Calculated properties

r²SCAN+rVV10 predicts that RbNa3S2 (rubidium sodium sulfide) (space group #12) has an average electron effective mass of 0.36 m_e. r2SCAN gives Rb4AcNp3O12 (rubidium actinium neptunium oxide) (space group #229) an average electron effective mass of 6.40 m_e. r²SCAN+U predicts that β-NaTiP2O7 has an average electron effective mass of 24.00 m_e. r2SCAN gives SrMnPF (space group #129) an average electron effective mass of 2.90 m_e. r2SCAN predicts that Ba3SrOs2O9 (barium strontium osmium oxide) (space group #164) has an average electron effective mass of 1.70 m_e. PBEsol predicts that SrZnC2O6 (space group #148) has an average electron effective mass of 0.96 m_e. rVV10 gives C5H3I2N (space group #42) (at 1 gigapascals) an average electron effective mass of 0.80 m_e. r²SCAN+rVV10 gives CrH2C4PO4 (space group #64) an average electron effective mass of 17.00 m_e. PBEsol gives RbNaMnH6 (rubidium sodium manganese hydride) (space group #216) an average electron effective mass of 2.32 m_e. PBEsol gives BaAl2ZrO6 (barium aluminum zirconium oxide) (space group #123) an average electron effective mass of 0.59 m_e. AM05 predicts that Ga2CS (space group #115) (in the Al2CS lattice) (remark: doubtful: the gap is so narrow that the bands may be inverted) has an average electron effective mass of 0.28 m_e. r2SCAN predicts that Al2O3 (aluminum oxide) (space group #163) has an average electron effective mass of 0.41 m_e. r²SCAN+rVV10 predicts that FrPbAs (space group R3m) has an average electron effective mass of 0.56 m_e. r2SCAN predicts that Mg2(OH)3Cl (space group Pnma) has an average electron effective mass of 0.44 m_e. PBEsol predicts that Na2TeO4 (space group #63) has an average electron effective mass of 0.51 m_e. HLE17 gives Pb4SSeTe2 (space group #6) an average electron effective mass of 0.53 m_e.